According to r2SCAN+rVV10 shifted to the HSE06 gap, Sr2YAgSe4 [P2/m] has a calculated absorption onset energy minus bandgap of 1.20 eV, a direct absorption edge (α = 10 μm⁻¹) of 3.37 eV, an optical absorption coefficient for vertical transitions at a wavelength of 589 nm of 0.096 per μm and an ideal solar cell efficiency for a 0.5 μm thick absorber with direct absorption only of 5.2 %.
At the r²SCAN level, Rh4Al [I4/m] shows a maximum ρλ over the transport axes of 10.6 ×10⁻¹⁶ Ω m².
At the r²SCAN level, CaAu5 [P6/mmm] shows an electron-phonon resistivity at 300 K of 15 uOhm cm.
At the r²SCAN level, Ag2BeSnS4 [I-42m] (remark: signs depend on the cell's orientation) shows a piezoelectric constant d14 of 7.6 pC/N and a piezoelectric constant d36 of 3.7 pC/N.
At the r²SCAN level, Li3U3VSe8 [R-3m] shows a volume of 24 Å^3/atom.
According to r²SCAN, rutile GeO2 [P42/mnm] (+1.6% uniaxial strain along [001]) has a strain averaged over the two transverse directions of -0.526 %.
According to HSE06+BSE, BI3 [P63/m] (at 2 GPa) has an electron–hole binding energy of the lowest direct excitonic state of 1.177 eV.
At the r2SCAN with HSE06 band edges level, an Y3Al electrode on a-SiO2 (remark: a learned potential made the glass; doubtful) shows a Schottky barrier to the valence band of 5.744 eV.